DFT results

RbSr<sub>2</sub>TaO<sub>5</sub> (space group Immm)
functional: SevenNet-l3i5 (machine-learned potential)
lowest optical-branch frequency at the BZ center (negative for an imaginary mode): 70.79 cm-1